First-principles data

At the HSE06 level, the scandium aluminum iridium oxide ScAlIrO$_6$ [P$\bar{3}$1c] shows a calculated bandgap of 1.74 eV.

At the r²SCAN level, PbZnF6 [R-3] shows a calculated bandgap of 2.55 eV.

According to r²SCAN+U, the barium magnesium uranium oxide Ba$_4$MgU$_3$O$_{12}$ [C2/m] has an average Ba Bader charge of 1.58 e, an average Mg Bader charge of 1.77 e, an average U Bader charge of 2.66 e and an average O Bader charge of -1.34 e.

According to PBEsol, intermetallic SrIn$_2$Bi$_2$ [P6$_3$/mmc] has a cell volume per atom of 35.3 Å3/atom.

According to r²SCAN+rVV10 and r²SCAN, Ba3 O1 Se2 [C2/c] has a conduction-band Fröhlich electron–phonon coupling constant of 4.27, an electron polaron stabilization energy of 120 meV and an effective LO phonon energy ħω_LO of 26 meV.

According to r²SCAN + spin-orbit coupling, the lead selenide Pb$_6$Se$_5$ [C2/m] (remark: The undoped crystal's own electrons and holes change the coefficient by 10 μV/K or more up to 10²⁰ per cm³ at 300 K, up to 10²¹ at 600 K and up to 10²¹ at 900 K, and the second set's often at heavier doping and lower temperature too. Those values, of which some even have their sign reversed, hang on the overlap, and on giving electrons and holes the same relaxation time. r2SCAN can close a real gap. HSE06 gives these bands no gap) has an intrinsic Seebeck coefficient at 300 K of -15 μV/K, an intrinsic Seebeck coefficient at 600 K of -14 μV/K and an intrinsic Seebeck coefficient at 900 K of -9 μV/K.

According to PBEsol, ordered Mg$_{0.5}$Cd$_{0.25}$Zn$_{0.25}$O [R3m] has a softest optical mode frequency at q = 0 (negative if unstable) of 95.78 cm-1, a relative permittivity ε$_r$ (electronic contribution, averaged over directions) of 4.586, a directionally averaged long-wavelength refractive index of 2.141 and a Δn (n$_e$ − n$_o$) of -0.017.

According to r²SCAN, spinel CuRh$_2$S$_4$ has a highest nuclear quadrupole resonance frequency of sulfur of 0.543 MHz.

According to r²SCAN+rVV10, As3 La8 S4 Se1 [R$\bar{3}$m] has a cell volume per atom of 27.2 Å3/atom.

At the r²SCAN + spin-orbit coupling level, negative charge carriers (e⁻) in β-zinc pyrophosphate [C2/m] shows a peak thermoelectric power factor per relaxation time at 300 K of 2.7 ×10¹⁰ W/(m K² s), a peak thermoelectric power factor per relaxation time at 600 K of 7.6 ×10¹⁰ W/(m K² s) and a peak thermoelectric power factor per relaxation time at 900 K of 14 ×10¹⁰ W/(m K² s).

According to BEEF-vdW, cesium tetrafluoroaurate [Immm] has a formation energy of -1.90 eV atom⁻¹.

According to r²SCAN+rVV10, the strontium calcium bismuth nitride Sr$_2$CaBiN [P4/mmm] (at 600 K) has a lattice thermal conductivity κ$_L$ of an individual 100 nm crystallite along the a axis of 1.4 W/m·K, a lattice thermal conductivity along the b axis within a single 100 nm grain of 1.4 W/m·K and an intragranular κ$_{lat}$ along the c axis (grain size 100 nm) of 1.6 W/m·K.

At the HSE06 level, barium hexafluorozirconate [P2$_1$/c] shows an electronic dielectric constant of 2.40, an index of refraction of 1.55, a birefringence magnitude of 0.024, a sub-bandgap reflectance of 0.046 and an α$_{el}$ of 8.62 Å³ per formula unit.

At the HSE06 level, a substitutional strontium impurity at the scandium site in AlB2-type scandium diboride (1 in 8) shows an energy of substitution of 5.12 eV.

At the r²SCAN+rVV10 with HSE06 band edges level, cubic CaS(100) deposited on tetragonal SrTiN$_2$(001), coincidence cell 2 shows a VBO (film relative to the substrate) of -1.56 eV and a CBO (film relative to the substrate) of -0.0789 eV.

According to r²SCAN with HSE06 band edges, Cu vacancy in YCuS2 [Pnma] (in the growth that favours it most) has a formation energy E$_f$ of the defect with charge 0 for a Fermi level at the top of the valence band of 1.15 eV and a formation energy E$_f$ of the defect with charge -1 for a Fermi level at the top of the valence band of 1.21 eV.